First-principles data

Calculations on Fe13 Ge1 Sn2 (space group #123) with r²SCAN yield a cell volume V of 206.0 Å³ and a number of atoms in the cell of 16.

Calculations on Ca1 Ge2 Ni1 Ru1 (space group #119) with LDA yield a volume of the conventional unit cell (10 atoms) of 164.6 Å³.

With r2SCAN+rVV10, we obtain for CsBa2LaS4 (space group Cmmm) a conventional cell volume (16 atoms) of 517.9 Å³.

Calculations on Cd2 Se1 Te1 (space group #156) with bond-order (force field) yield a unit cell volume (4 atoms) of 122.7 Å³.

Calculations on wurtzite HgS with PET-OMAD-S (machine-learned potential) yield a volume of the conventional unit cell of 101.3 Å³ and a number of atoms in the cell of 4.

With r2SCAN+rVV10, we obtain for Ag3 Nb1 S5 Zr1 (space group #1) a volume of the conventional unit cell (40 atoms) of 804.4 Å³.

Calculations on B4 F4 H16 P4 (space group #11) with r2SCAN+rVV10 yield a cell volume V of 582.4 Å³ and a number of atoms in the cell of 56.

Calculations on Ca1 Si2 Zn1 (space group #63) with LDA yield a conventional cell volume (16 atoms) of 284.5 Å³.

With r²SCAN, we obtain for Hf2 O8 Ta1 Ti1 (space group #21) (remark: not the ground state) a cell volume (24 atoms) of 320.1 Å³.

Calculations on SrSnSe2 (space group Cm) with r2SCAN-L yield a conventional cell volume of 239.6 Å³, a number of formula units Z of 2 and a volume per atom of 29.95 Å³.

With PBE, we obtain for F6 In1 Rb2 Sc1 (space group #225) a unit cell volume (Z = 4) of 807.6 Å³.

With PET-OMat-S (machine-learned potential), we obtain for Sr2BN2Br (space group R-3m) a unit cell volume (hexagonal axes, Z = 3) of 400.4 Å³.

With r2SCAN+D3(BJ), we obtain for S2 Se2 V1 Zr1 (space group #12) a unit cell volume of 262.3 Å³ and a number of formula units Z of 2.

With PBEsol, we obtain for Cu1 H1 (space group #186) a unit cell volume (4 atoms) of 31.17 Å³.

Calculations on O7 Sb1 Y3 (space group #63) with HSE06 yield a conventional cell volume (Z = 4) of 577.3 Å³.

With HISS, we obtain for Ba2 Cu2 Hf1 S1 Se4 (space group #8) a cell volume V (20 atoms) of 496.4 Å³ and a volume per atom of 24.82 Å³.

Calculations on K2Ti2O5 (space group C2/m) with r2SCAN-L yield a cell volume of 280.4 Å³ and a number of formula units Z of 2.

With PBEsol, we obtain for C4 Mo2 Nb1 V1 (space group #65) a unit cell volume (Z = 2) of 160.3 Å³.

With PBEsol, we obtain for Ag4 Cu1 S2 (space group #166) a unit cell volume (hexagonal axes, 21 atoms) of 365.3 Å³.

With r²SCAN, we obtain for TiZr2O6 (space group P-3m1) a unit cell volume of 93.60 Å³ and a number of formula units Z of 1.

With PET-MAD-S 1.6 (machine-learned potential), we obtain for O2 Sn1 Sr1 (space group #160) a conventional cell volume (hexagonal axes) of 222.8 Å³ and a number of atoms in the cell of 12.

Calculations on Y6Mg5Sb (space group Cmmm) with r²SCAN yield a unit cell volume of 649.4 Å³, a number of atoms in the cell of 24 and a volume per atom of 27.06 Å³.

Calculations on SrMgH4 (space group Cmc21) with r²SCAN yield a volume of the conventional unit cell of 297.4 Å³ and a number of formula units Z of 4.

Calculations on Ge1 N4 Si2 (space group #122) with PET-MAD-S 1.6 (machine-learned potential) yield a unit cell volume (28 atoms) of 281.7 Å³.